Q: What does PET-OMat-S (machine-learned potential) give for In4LaCa3 (space group No. 119)?
A: The volume of the unit cell is 472.7 Å³, the number of formula units Z is 2 and the volume per atom is 29.54 Å³.

Task: estimate the r2SCAN+D4 result for HgBaS2 (space group No. 26).
Answer: volume of the unit cell 448.6 Å³ and number of formula units Z 4

Task: estimate the AM05 result for YNbO4 (space group Cmmm).
Answer: volume of the unit cell 158.1 Å³ and number of formula units Z 2

Task: estimate the CHGNet 0.3.0 (machine-learned potential) result for ThCr2Si2-type Rh2SrAs2.
Answer: volume of the unit cell 201.8 Å³ and number of atoms in the cell 10

Task: estimate the HSE result for Li3Cu3Zn2Al6SeS13 (space group P1).
Answer: volume of the unit cell (Z = 1) 544.0 Å³

Q: What does r²SCAN give for Al2SiO5 (space group No. 44)?
A: The volume of the unit cell (Z = 2) is 229.0 Å³ and the volume per atom is 14.31 Å³.

Task: estimate the r2SCAN+rVV10 result for orthorhombic TiBaO3.
Answer: volume of the unit cell 128.3 Å³ and number of atoms in the cell 10

Task: estimate the GGA-PBEsol result for YAgPb (space group P63/mmc).
Answer: volume of the unit cell (6 atoms) 143.0 Å³

Task: estimate the PBEsol+D3 result for Bi2Te3 (space group No. 44).
Answer: volume of the unit cell 333.6 Å³ and number of formula units Z 2

Q: What does GGA-PBEsol give for Ni7Sb (space group No. 187)?
A: The volume of the unit cell is 91.38 Å³, the number of atoms in the cell is 8 and the volume per atom is 11.42 Å³.

Q: What does GGA-PBEsol give for Pd3Au3Sn2 (space group R-3m)?
A: The volume of the unit cell (hexagonal axes) is 411.6 Å³ and the number of atoms in the cell is 24.

Q: What does r2SCANh give for B1 BaO?
A: The volume of the unit cell is 169.5 Å³, the number of atoms in the cell is 8 and the volume per atom is 21.19 Å³.

Q: What does PBE+U give for TmV2F11 (space group I4/mcm)?
A: The volume of the unit cell is 753.2 Å³ and the number of atoms in the cell is 56.

Task: estimate the r²SCAN result for AuPd4Ba2P3 (space group No. 115).
Answer: volume of the unit cell (10 atoms) 200.3 Å³ and volume per atom 20.03 Å³

Task: estimate the r²SCAN result for Co14Al (space group P42/mnm).
Answer: volume of the unit cell (30 atoms) 330.6 Å³

Q: What does r2SCAN+rVV10 give for GaFeAg2Te4 (space group No. 115)?
A: The volume of the unit cell (Z = 1) is 236.3 Å³.

Q: What does MACE-MPA-0 (machine-learned potential) give for Ga6La (space group No. 125)?
A: The volume of the unit cell is 287.6 Å³ and the number of atoms in the cell is 14.

Task: estimate the GGA-PBEsol result for ordered InGa0.5Al0.5O3 (space group No. 146).
Answer: volume of the unit cell (hexagonal axes, 30 atoms) 318.7 Å³

Task: estimate the GGA-PBEsol result for CsC2O2 (space group C2/m).
Answer: volume of the unit cell 373.0 Å³, number of formula units Z 4 and volume per atom 18.65 Å³

Q: What does EAM (force field) give for Ni3Co3PdFe2 (space group No. 157)?
A: The volume of the unit cell (9 atoms) is 104.9 Å³.

Q: What does HSE give for ilmenite-type SnCaO3?
A: The volume of the unit cell (hexagonal axes, Z = 6) is 402.6 Å³.

Q: What does LAK give for KRb2P (space group No. 194)?
A: The volume of the unit cell is 300.7 Å³ and the number of atoms in the cell is 8.

Q: What does r²SCAN give for NbTaK2O6 (space group No. 44)?
A: The volume of the unit cell is 256.9 Å³ and the number of formula units Z is 2.

Q: What does B3LYP give for Nb6As5S4 (space group No. 189)?
A: The volume of the unit cell (Z = 1) is 294.4 Å³ and the volume per atom is 19.63 Å³.